Calculated properties

* rhombohedral Co₃U (space group R3̄m, no. 166): r2SCAN mean Bader effective charge Q_B of U 1.07 e, mean Bader effective charge Q_B of Co -0.36 e
* film of MgV₂O₆(201) (C2/m) on HfO₂(111) (Fm3̄m): r2SCAN+rVV10 with HSE06 band edges valence band offset E_v(MgV₂O₆) − E_v(HfO₂) -1.00 eV, conduction band offset E_c(MgV₂O₆) − E_c(HfO₂) -2.45 eV
* trigonal Ga₃InP₃Sb (space group P3m1, no. 156): PET-MAD-S 1.6 (machine-learned potential) wavenumber of the lowest-lying optical phonon at the Brillouin zone centre (negative if imaginary) 47.76 1/cm
* La2Sc3Pt4 (space group P21/c): r2SCAN zz component of the La electric-field-gradient tensor in its principal axis system 9.24 ×10²¹ V/m², electric field gradient asymmetry η at the lanthanum nucleus 0.17, magnitude of the La quadrupole coupling constant 46.0 MHz, position of the highest-frequency peak in the lanthanum NQR spectrum 9.83 MHz
* Cu3VTe2S2 (space group Cmm2): r2SCAN √⟨u_a²⟩ of Cu at 298 K 0.110 angstrom, root mean square displacement (RMSD) of Cu along the crystallographic b axis at 298 K 0.116 angstrom, root-mean-square displacement of copper along the c axis at 298 K 0.116 angstrom, √⟨u_a²⟩ of V at 298 K 0.079 angstrom, root mean square displacement (RMSD) of V along the crystallographic b axis at 298 K 0.084 angstrom, root-mean-square displacement of vanadium along the c axis at 298 K 0.085 angstrom
* tetragonal MnCu₂F₈ (space group I4̄2m, no. 121): r2SCAN+U energy above the ground-state hull 117 meV atom⁻¹, crystal density 4.85 g/cm3
* rhombohedral scandium(III) hydride (ScH₃) (space group R3̄c, no. 167): HSE06 calculated direct gap E_g^dir 2.01 eV
* trigonal Cu₂LaBaGe₂ (space group P3̄m1, no. 164): r2SCAN modulus of rigidity (G) 33.6 GPa, modulus of elasticity in tension 85.9 GPa, Poisson ratio (ν) 0.28, crystal density 6.31 g/cm3, bulk modulus under hydrostatic loading 63.6 GPa, universal elastic anisotropy (A_U) 0.04
* Na4ZnP2 (space group R-3m): r2SCAN+rVV10 electron mass m* in the basal (ab) plane 0.27 m₀, c-axis electron effective mass 0.21 m₀
* bixbyite diindium trioxide, tin dopant on an indium site adjacent to interstitial fluorine: HSE06 (remark: F_i can rearrange into a lower defect) pairing energy (energy released on pairing) for (Sn_{In}-Fᵢ) (q = 0) from Sn_{In} (q = +1) + Fᵢ (q = -1) 0.45 eV
* orthorhombic neodymium tritelluride (NdTe₃) (space group Cmcm, no. 63): r2SCAN+rVV10 avg. Bader vol. (Nd) 20.4 Å3, avg. Bader vol. (Te) 35.0 Å3
* IrPd (space group Pmmn): r2SCAN bulk resistivity times mean free path along the axis where the product is largest 8.20 ×10⁻¹⁶ Ω m²